| Formula | Space group | Functional | Remark | Result |
|---|---|---|---|---|
| β-Ti3Au | No. 223 | r2SCAN+rVV10 | in its own antiferromagnetic order | net magnetisation 0.00 μB per formula unit |
| CsCr5Se8 | Immm | r2SCAN meta-GGA | - | total magnetic moment 0.00 μB/formula unit |
| Fe2Co3 | I4/mmm | r2SCAN meta-GGA | - | magnetic moment 11.33 μB per formula unit |
| Rb3NiO2(O2)2 | No. 2 | r2SCAN+U | - | net moment per formula unit 1.0 μB |